First-principles data

r2SCAN meta-GGA gives Bi$_{10}$Mo$_3$O$_{24}$ (C2, #5) a frequency ω of the strongest infrared-active mode of 832 cm⁻¹, an absolute infrared intensity of the most intense band of 3110 km/mol, a total IR intensity of 39201 km/mol and a maximum polar-mode LO frequency ω$_{LO}$ of 906 cm⁻¹.

r2SCAN+U and HSE06 predicts that NiTi(PO4)2 (P21/m) has a frequency ω of the strongest infrared-active mode of 994 cm⁻¹, an absolute infrared intensity of the most intense band of 2300 km/mol, a total IR intensity of 12047 km/mol and a maximum polar-mode LO frequency ω$_{LO}$ of 1308 cm⁻¹.